We ran r²SCAN on InZr3C2 [P63/mmc] and found that its cell volume (Z = 2) is 199.8 Å³. We ran PET-OMAD-S+D3(BJ) (machine-learned potential) on Ba$_{4}$C$_{2}$CuLiO$_{10}$ [I-42m, tetragonal] and found that its cell volume is 484.1 Å³ and its number of atoms in the cell is 36. When Si$_{5}$Sn [P2/c, monoclinic] is calculated with r²SCAN, the cell volume is 266.9 Å³, the number of atoms in the cell is 12 and the volume per atom is 22.24 Å³. When LuPd [P2$_{1}$/m, monoclinic] is calculated with r²SCAN, the cell volume is 83.21 Å³ and the number of atoms in the cell is 4. We ran r²SCAN on P$_{2}$Ti$_{2}$YZr [I4mm, tetragonal] and found that its cell volume is 212.2 Å³ and its number of formula units Z is 2. When YIr3B [Pm-3m] is calculated with r²SCAN, the cell volume (Z = 1) is 74.05 Å³. We ran PBEsol on AgCa$_{10}$Cu [I4/mmm, tetragonal] and found that its cell volume is 818.9 Å³ and its number of formula units Z is 2. We ran r2SCAN+U on Ba$_{2}$CuO$_{4}$Sc [P4/mmm, tetragonal] and found that its cell volume is 136.0 Å³ and its number of atoms in the cell is 8. When wolframite-type scandium tantalate is calculated with PET-OMat-S (machine-learned potential), the cell volume (Z = 2) is 143.5 Å³. When MgGaAs [C2] is calculated with PBEsol, the cell volume is 266.8 Å³ and the number of atoms in the cell is 12. We ran rev-vdW-DF2 on Se$_{48}$Si$_{23}$Sn [C2, monoclinic] and found that its cell volume is 4029 Å³, its number of formula units Z is 2 and its volume per atom is 27.98 Å³. We ran MACE-MPA-0 (machine-learned potential) on AlGaN$_{2}$ [F-43m, cubic] and found that its cell volume is 714.1 Å³ and its number of formula units Z is 16. We ran PET-MAD-S 1.6+D3(BJ) (machine-learned potential) on AuVF6 [R-3] and found that its cell volume (hexagonal axes) is 325.8 Å³ and its number of formula units Z is 3. When F$_{6}$GaK$_{2}$Li [Fm-3m, cubic] is calculated with HSE06, the cell volume (40 atoms) is 512.4 Å³ and the volume per atom is 12.81 Å³. When bismuth telluride bromide (BiTeBr) [P3m1, trigonal] is calculated with r2SCAN+D4, the cell volume (3 atoms) is 106.8 Å³. When As$_{12}$Fe$_{4}$Sc [Im-3, cubic] is calculated with r²SCAN, the cell volume (Z = 2) is 564.4 Å³. When Br$_{4}$CaRb$_{2}$ [I4/mmm, tetragonal] is calculated with HSE06, the cell volume (14 atoms) is 560.6 Å³ and the volume per atom is 40.04 Å³. When C$_{6}$H$_{7}$N$_{3}$O$_{3}$ [P2$_{1}$/c, monoclinic] is calculated with rVV10, the cell volume (Z = 4) is 680.1 Å³. We ran r²SCAN on GdInS2 [R-3m] and found that its cell volume (hexagonal axes, 12 atoms) is 315.7 Å³. When diiron nitride (Fe$_{2}$N) [P-31m, trigonal] is calculated with PET-OMat-S (machine-learned potential), the cell volume (Z = 3) is 83.37 Å³. When PbHgSe2 [P-4m2] is calculated with r²SCAN, the cell volume (Z = 1) is 138.3 Å³ and the volume per atom is 34.56 Å³. When BGaN$_{2}$ [Pm, monoclinic] is calculated with r²SCAN, the cell volume (16 atoms) is 163.0 Å³. When TiMo2NbC4 [Pmm2] is calculated with optPBE-vdW, the cell volume (8 atoms) is 85.31 Å³. When HfRh2Al [Fm-3m] is calculated with OFR2, the cell volume is 242.0 Å³ and the number of formula units Z is 4. When AlB$_{2}$NSb$_{2}$ [Cm, monoclinic] is calculated with PBEsol, the cell volume (Z = 2) is 188.1 Å³. We ran r²SCAN on BeGa2SnP4 [I-4] and found that its cell volume is 321.6 Å³ and its number of atoms in the cell is 16. We ran PBEsol on Ge$_{11}$Si$_{2}$Sn [R3m, rhombohedral] and found that its cell volume (hexagonal axes, 42 atoms) is 972.4 Å³ and its volume per atom is 23.15 Å³. We ran r²SCAN on InMn$_{2}$N [Cmcm, orthorhombic] and found that its cell volume (16 atoms) is 237.1 Å³. When HfSnSe4 [Imm2] is calculated with r2SCAN+rVV10, the cell volume (12 atoms) is 314.5 Å³. When In$_{7}$S$_{6}$Se$_{2}$ [Fm-3m, cubic] is calculated with r²SCAN, the cell volume is 1418 Å³ and the number of formula units Z is 4. We ran MACE-MPA-0 (machine-learned potential) on CoGaSc$_{3}$ [P6$_{3}$/mmc, hexagonal] and found that its cell volume is 195.4 Å³ and its number of formula units Z is 2. When Ga$_{3}$Mg$_{2}$Ru [P6$_{3}$/mmc, hexagonal] is calculated with r²SCAN, the cell volume (Z = 2) is 198.1 Å³.